{"compound": "F-43m CdS(110) on P-4m2 AlGaAs2(112) [zincblende (110)], fit 2", "method": "r²SCAN+rVV10", "work of separation [J/m²]": 1.56, "shortest distance across [Å]": 2.29, "interface dipole [eV]": -0.05}
{"compound": "SiO2(110) [I-42d] grown on monoclinic ScNbO4(010)", "method": "r²SCAN+rVV10", "work of separation [J/m²]": 2.76, "shortest distance across [Å]": 1.66, "interface dipole [eV]": 2.69}
{"compound": "cubic AlAs(110) grown on cubic MgAl2O4(110)", "method": "r²SCAN+rVV10", "work of separation [J/m²]": 1.59, "shortest distance across [Å]": 1.81, "interface dipole [eV]": 1.59}
{"compound": "cubic BP(110) grown on orthorhombic Zr3N4(100)", "method": "r²SCAN+rVV10", "work of separation [J/m²]": 1.44, "shortest distance across [Å]": 1.53, "interface dipole [eV]": 1.35}
{"compound": "orthorhombic Ag3PS4(100) grown on cubic BAs(110), fit 2", "method": "r²SCAN+rVV10", "work of separation [J/m²]": 0.897, "shortest distance across [Å]": 1.92, "interface dipole [eV]": -0.00290}
{"compound": "orthorhombic Ta3N5(110) grown on hexagonal WSe2(0001)", "method": "r²SCAN+rVV10", "work of separation [J/m²]": 0.498, "shortest distance across [Å]": 2.89, "interface dipole [eV]": 0.586}
{"compound": "P-3m1 La2O3(0001) on P-1 Bi4O7(010)", "method": "r²SCAN+rVV10", "work of separation [J/m²]": 0.65, "shortest distance across [Å]": 2.24, "interface dipole [eV]": 1.56}
{"compound": "tetragonal ZrSiS(001) grown on orthorhombic CdP2(100)", "method": "r²SCAN+rVV10", "remark": "this method failed a lab check: work of separation", "work of separation [J/m²]": 0.40}